formula; space group; system; functional; remark; result
alpha-alumina; -; O_i-Cl_O; HSE06; -; "net spin moment (charge +2) 1 μB; net spin moment (charge +1) 0 μB; net spin moment (charge -1) 0 μB"
α-SnO; P4/nmm; N on O's site; HSE06; -; net spin moment (charge -1) 0 μB
bixbyite indium oxide; -; H_i-W_In; HSE06; -; "net spin moment (charge +4) 0 μB; net spin moment (charge +3) 1 μB"
α-quartz silica; -; Cu_i-Al_Si; HSE06; the host may rearrange around Al_Si–Cu_i(-2); net spin moment (charge -2) 0 μB
zinc-blende ZnS; -; v_Zn-Na_Zn; HSE06; Na_Zn–v_Zn can rearrange into a lower defect; "net spin moment (charge -1) 0 μB; net spin moment (charge -3) 0 μB"
wurtzite aluminum nitride; P63mc, hexagonal; S_N-Mg_Al; HSE06; -; "net spin moment (charge +1) 1 μB; net spin moment (charge 0) 0 μB"
hafnium silicate (HfSiO4); I41/amd, tetragonal; Si_Hf-B_Si; HSE06; -; "net spin moment (charge 0) 1 μB; net spin moment (charge -1) 0 μB; net spin moment (charge -2) 1 μB; net spin moment (charge -3) 0 μB"
HZO (HfZrO4); Pc, monoclinic; H_i, an ordered alloy; HSE06; -; "net spin moment (charge +1) 0 μB; net spin moment (charge -1) 0 μB"
zincite (zinc oxide); -; Na_Zn-Mg_Zn; HSE06; -; net spin moment (charge -1) 0 μB
InGaZnO4; P2/m; Sn on In's site next to a vacancy of In, an ordered alloy; HSE06; the host may rearrange around Sn_In–v_In(+1); net spin moment (charge +1) 1 μB
wurtzite gallium nitride; P63mc, hexagonal; In_Ga; HSE06; -; net spin moment (charge 0) 0 μB
monoclinic hafnium oxide; -; Sr_Hf; HSE06; the host may rearrange around Sr_Hf(0); net spin moment (charge 0) 0 μB
zinc-blende indium phosphide; F-43m, cubic; Cd_In-C_P; HSE06; C_P–Cd_In can rearrange into a lower defect; "net spin moment (charge -1) 1 μB; net spin moment (charge -2) 0 μB"
zinc-blende GaAs; F-43m; Sn on Ga's site next to a vacancy of Ga; HSE06; Sn_Ga–v_Ga can rearrange into a lower defect; "net spin moment (charge 0) 2 μB; net spin moment (charge -1) 1 μB; net spin moment (charge -2) 0 μB"
diamond cubic Si; Fd-3m; Bi on Si's site next to N on Si's site; HSE06; -; net spin moment (charge 0) 0 μB
baddeleyite (zirconia); -; C_O; HSE06; -; "net spin moment (charge +3) 1 μB; net spin moment (charge -2) 0 μB"